At the r2SCAN+SOC level, rhombohedral ScPt₂Ga₄ in R-3m shows a volume of the conventional unit cell (hexagonal axes, 21 atoms) of 347.1 Å³.

At the LDA level, TiO2 in C2221 shows a volume of the conventional unit cell (24 atoms) of 566.1 Å³.

At the r2SCAN+D3(BJ) level, B2 LiMg in Pm-3m shows a volume of the conventional unit cell (2 atoms) of 39.17 Å³.

According to PET-OMat-S (machine-learned potential), tetragonal HfCoV₂Ge₂ in I4mm has a volume of the conventional unit cell (12 atoms) of 183.1 Å³.

At the PBE+D3(BJ) level, 2H-TaS₂ in P6₃/mmc shows a volume of the conventional unit cell of 113.6 Å³ and a number of formula units Z of 2.

At the PBEsol level, tetragonal BaMg₂P₂ in I4/mmm shows a volume of the conventional unit cell (Z = 2) of 233.3 Å³ and a volume per atom of 23.33 Å³.

According to PBE, orthorhombic Na₂Ca₂(CO₃)₃ in Amm2 has a volume of the conventional unit cell of 401.9 Å³ and a number of atoms in the cell of 32.

According to PBEsol, triclinic SnHfSiGeO₇ in P1 has a volume of the conventional unit cell of 144.4 Å³ and a number of atoms in the cell of 11.

At the r2SCAN level, Sc2Mo3O12 in Pbcn shows a volume of the conventional unit cell (Z = 4) of 1236 Å³.

At the r2SCAN+rVV10 level, tetragonal NaCuAl₂Te₄ in I-42m shows a volume of the conventional unit cell (Z = 2) of 480.2 Å³.

According to r2SCAN, BaCa3Ag2 in P4mm has a volume of the conventional unit cell (6 atoms) of 201.5 Å³.

According to r2SCAN, triclinic Sr₄O₂(SO₄)S in P1 has a volume of the conventional unit cell (72 atoms) of 1300 Å³.

According to PET-MAD-S 1.6+D3(BJ) (machine-learned potential), trigonal MgZn₃S₃Se in P3m1 has a volume of the conventional unit cell of 166.3 Å³ and a number of formula units Z of 1.

At the r2SCAN level, rhombohedral Sc₂SeS in R3m shows a volume of the conventional unit cell (hexagonal axes) of 228.1 Å³, a number of formula units Z of 3 and a volume per atom of 19.01 Å³.

At the r2SCAN+D3(BJ)-ATM level, MgZnBe2Se4 in I-4 shows a volume of the conventional unit cell of 324.7 Å³ and a number of formula units Z of 2.

According to r2SCAN, tetragonal Mn₃Ni₂Al in P4/mmm has a volume of the conventional unit cell (6 atoms) of 78.60 Å³.